Crystal & Space group & Theory & Result \\
\hline
La$_{3}$YRu$_{2}$ & No. 12 & r²SCAN & energy of formation -0.24 eV/atom \\
CdFe$_{3}$(CO$_{3}$)$_{4}$ & No. 1 & r2SCAN+U & energy above hull 26 meV/atom; density 4.11 g/cm³ \\